DFT results

[r2SCAN + spin-orbit coupling] Ag₂S (space group #63): Sa (undoped, 900 K) = -593 μV K⁻¹, thermoelectric power of the undoped crystal parallel to the b axis at 900 K = 188 μV K⁻¹, Seebeck coefficient Sc of the undoped material at 900 K = -648 μV K⁻¹
[r2SCAN + spin-orbit coupling] MoS₄W (space group #187) (remark: The undoped crystal's own electrons and holes change the coefficient by 10 μV/K or more up to 10¹⁸ per cm³ at 900 K, and the second set's often at heavier doping and lower temperature too. Those values hang on the gap, and on giving electrons and holes the same relaxation time. r2SCAN usually makes a gap too narrow. HSE06 gives these bands a gap of 1.34 eV): S (undoped, 600 K) = -72 μV K⁻¹, S (undoped, 900 K) = -51 μV K⁻¹
[r2SCAN + spin-orbit coupling] InO₃Rh perovskite (remark: The undoped crystal's own electrons and holes change the coefficient by 10 μV/K or more up to 10¹⁹ per cm³ at 900 K, and the second set's often at heavier doping and lower temperature too. Those values, of which some even have their sign reversed, hang on the gap, and on giving electrons and holes the same relaxation time. r2SCAN usually makes a gap too narrow. HSE06 gives these bands a gap of 2.17 eV): Sa (undoped, 600 K) = 179 μV K⁻¹, Sa (undoped, 900 K) = 252 μV K⁻¹, thermoelectric power of the undoped crystal parallel to the b axis at 600 K = -707 μV K⁻¹, thermoelectric power of the undoped crystal parallel to the b axis at 900 K = -551 μV K⁻¹, Seebeck coefficient Sc of the undoped material at 600 K = -160 μV K⁻¹, Seebeck coefficient Sc of the undoped material at 900 K = -63 μV K⁻¹
[HSE06 + spin-orbit coupling] InLaOSe₂ (space group #129): Sa (undoped, 900 K) = -114 μV K⁻¹
[HSE06 + spin-orbit coupling] La₃N₅W (space group #140): Sa (undoped, 900 K) = 371 μV K⁻¹, Seebeck coefficient Sc of the undoped material at 900 K = -327 μV K⁻¹
[r2SCAN + spin-orbit coupling] IrNbS₄ (space group #31) (remark: The undoped crystal's own electrons and holes change the coefficient by 10 μV/K or more up to 10¹⁸ per cm³ at 300 K, up to 10²⁰ at 600 K and up to 10²⁰ at 900 K, and the second set's often at heavier doping and lower temperature too. Those values, of which some even have their sign reversed, hang on the gap, and on giving electrons and holes the same relaxation time. r2SCAN usually makes a gap too narrow. HSE06 gives these bands a gap of 0.85 eV): Sa (undoped, 300 K) = -449 μV K⁻¹, Sa (undoped, 600 K) = -292 μV K⁻¹, Sa (undoped, 900 K) = -236 μV K⁻¹, thermoelectric power of the undoped crystal parallel to the b axis at 300 K = 474 μV K⁻¹, thermoelectric power of the undoped crystal parallel to the b axis at 600 K = 304 μV K⁻¹, thermoelectric power of the undoped crystal parallel to the b axis at 900 K = 221 μV K⁻¹
[r2SCAN + spin-orbit coupling] Li₃NaSi₆ (space group #62) (remark: The undoped crystal's own electrons and holes change the coefficient by 10 μV/K or more up to 10¹⁸ per cm³ at 300 K, up to 10¹⁹ at 600 K and up to 10²⁰ at 900 K, and the second set's often at heavier doping and lower temperature too. Those values hang on the gap, and on giving electrons and holes the same relaxation time. r2SCAN usually makes a gap too narrow. HSE06 gives these bands a gap of 0.47 eV): Seebeck coefficient Sc of the undoped material at 300 K = 62 μV K⁻¹, Seebeck coefficient Sc of the undoped material at 600 K = 30 μV K⁻¹
[HSE06 + spin-orbit coupling] Ag₂GeTe₃ (space group #9): thermopower S (undoped, best-conducting direction, 300 K) = -267 μV K⁻¹, thermopower S (undoped, best-conducting direction, 600 K) = -126 μV K⁻¹, thermopower S (undoped, best-conducting direction, 900 K) = -41 μV K⁻¹, thermopower S at 300 K (undoped, direction of second-highest electrical conductivity) = -336 μV K⁻¹, thermopower S at 600 K (undoped, direction of second-highest electrical conductivity) = -170 μV K⁻¹, thermopower S at 900 K (undoped, direction of second-highest electrical conductivity) = -149 μV K⁻¹